{"compound": "SbAs2P", "space_group": "Pm", "system": "at 300 K", "method": "r2SCAN+rVV10", "remark": "metallic, and in good metals electrons carry most of the heat; the lattice part leaves out scattering by electrons, so may be too high", "lattice thermal conductivity (a) [W/(m K)]": 2.2, "lattice thermal conductivity (b) [W/(m K)]": 15, "lattice thermal conductivity (c) [W/(m K)]": 3.9}
{"compound": "Mg2Ge(111) (Fm-3m) on a C(111) (Fd-3m) substrate", "method": "r2SCAN+rVV10 with HSE06 band edges", "conduction offset (film less substrate) [eV]": -3.81}
{"compound": "trigonal Ti3Nb2Sb", "space_group": "P-3, no. 147", "method": "r2SCAN", "net moment [μB per atom]": 0.00}
{"compound": "cubic ScCo4Zn", "space_group": "F-43m, no. 216", "method": "r2SCAN", "site moments (Sc) [μB]": -0.38, "site moments (Co) [μB]": 1.76, "site moments (Zn) [μB]": -0.06}
{"compound": "trigonal NaGeP", "space_group": "P3m1, no. 156", "method": "r2SCAN-L", "energy of formation [eV per atom]": -0.36}
{"compound": "rhombohedral YWN3", "space_group": "R3c, no. 161", "method": "r2SCAN", "electron mass (in the ab plane) [m_e]": 0.68, "electron mass (along c) [m_e]": 0.69}
{"compound": "tetragonal CaMg3SiN4", "space_group": "I41/a, no. 88", "system": "missing magnesium atom, 16f site, fractional coordinates 0.02, 0.09, 0.06", "method": "r2SCAN with HSE06 band edges", "zero phonon line (electron capture at charge -1) [eV]": 2.28, "relaxation energy (electron capture at charge -1) [eV]": 0.67, "mean phonon energy (electron capture at charge -1) [meV]": 67, "lower bound on the Huang Rhys factor (electron capture at charge -1)": 10.0, "classical barrier to nonradiative capture (electron capture at charge -1) [eV]": 0.96, "emission peak if radiative (electron capture at charge -1) [eV]": 1.60}
{"compound": "RbAm2F8", "space_group": "C2/m", "method": "r2SCAN", "nearest neighbours (Am–F) [Å]": 2.28, "nearest neighbours (Rb–F) [Å]": 2.86}
{"compound": "tetragonal LaSc2In3", "space_group": "P4/mmm, no. 123", "method": "PBEsol+SOC", "computed band gap [eV]": 0.00}
{"compound": "tetragonal Rh2Pt9Cu", "space_group": "P4/mmm, no. 123", "method": "r2SCAN", "states at Fermi level with spin-orbit coupling [per eV per atom]": 1.38, "cohesive energy with spin-orbit coupling [eV/atom]": 5.12}
{"compound": "monoclinic Hf(H2PO4)(PO4)·2H2O", "space_group": "P21, no. 4", "method": "r2SCAN and r2SCAN+rVV10", "electronic permittivity": 2.46, "ionic permittivity": 4.36, "refractive index": 1.57, "birefringence": 0.052, "reflectance below the gap": 0.049, "electronic polarisability [Å³ per formula unit]": 16.5}
{"compound": "B-Ta2O5", "space_group": "C2/c", "method": "PBEsol", "lowest optical phonon at the zone centre (negative if imaginary) [cm⁻¹]": 82.26, "mean electronic relative permittivity": 5.664, "long-wavelength refractive index (mean over directions)": 2.380, "measured": "Ta2O5 (phase not stated): electronic permittivity 4.84 (refractive index squared), refractive index 2.28 (at 400 nm)"}
{"compound": "hexagonal TaBeB", "space_group": "P63/mmc, no. 194", "system": "(10-12) face", "method": "r2SCAN", "work function [eV]": 4.70}
{"compound": "tetragonal CsLiZnS2", "space_group": "I-4m2, no. 119", "method": "r2SCAN", "bulk over shear modulus": 1.48, "longitudinal sound speed [km/s]": 4.06, "transverse sound speed [km/s]": 2.42, "mean sound speed [km/s]": 2.68, "Debye temperature [K]": 280, "minimum lattice thermal conductivity [W/(m K)]": 0.61}
{"compound": "tetragonal BaSrMg2Bi4", "space_group": "I4mm, no. 107", "system": "(100) face, 4.6 Å thin film", "method": "HSE06", "surface electron affinity [eV]": 3.51}
{"compound": "BiAsTeSe2", "space_group": "R3m", "method": "r2SCAN+rVV10 and r2SCAN", "mean longitudinal polar phonon [meV]": 19}
{"compound": "cubic La3Hg3Sb4", "space_group": "I-43d, no. 220", "method": "PET-OMat-S (machine-learned potential)", "bulk modulus [GPa]": 56}
{"compound": "Hf2TaRh", "space_group": "P4/mmm", "method": "r2SCAN", "elastic constant (C11) [GPa]": 245, "elastic constant (C12) [GPa]": 147, "elastic constant (C13) [GPa]": 130, "elastic constant (C33) [GPa]": 223, "elastic constant (C44) [GPa]": 88.9, "elastic constant (C66) [GPa]": 78.1}
{"compound": "MnIr4Al5", "space_group": "P4/mmm", "method": "r2SCAN", "states at Fermi level with spin-orbit coupling [per eV per atom]": 0.18, "cohesive energy with spin-orbit coupling [eV/atom]": 5.54}
{"compound": "Zr3Te2S4", "space_group": "P3m1", "method": "HSE06+D3", "energy of formation [eV per atom]": -1.50}
{"compound": "Tl3Ga3Se4Te2", "system": "sheet", "method": "LDA", "remark": "doubtful", "ionization potential [eV]": 5.32}
{"compound": "trigonal plutonium(III) oxysulfide", "space_group": "P-3m1, no. 164", "system": "uniaxial strain ∥ [0001]: +1.6%", "method": "HSE12s", "computed band gap [eV]": 1.40}
{"compound": "LaAlO3(01-12) (R-3c) deposited on Ta3I7(001) (Cmce)", "method": "r2SCAN+rVV10", "shortest distance across [Å]": 2.47}
{"compound": "ZnMnCl6", "space_group": "P-31m", "method": "r2SCAN+U+rVV10", "mean Bader basin volume (Zn) [Å³]": 10.2, "mean Bader basin volume (Mn) [Å³]": 8.3, "mean Bader basin volume (Cl) [Å³]": 28.2}